HSE06 gives AlAsSe₃ (#12) a high-frequency dielectric constant of 6.15, an index of refraction of 2.48, a linear birefringence of 0.565, a sub-bandgap reflectance of 0.181 and an electronic polarizability α_e of 20.0 Å³ per formula unit.